Computed values

At the r2SCAN with spin–orbit coupling level, V₆NiAs (space group Pm3̄, No. 200) shows an orbital moment μL of V for spins parallel to the a axis of -0.004 Bohr magnetons and an orbital moment μL of Ni for spins parallel to the a axis of 0.028 Bohr magnetons.